* Si₃CGe₂ (space group I4̄m2): r2SCAN volume of the conventional unit cell 205.0 Å³, number of formula units Z 2, volume per atom 17.08 Å³
* Sc3RuGa3Ge2 (space group P-62m): r2SCAN volume of the conventional unit cell 156.6 Å³, number of formula units Z 1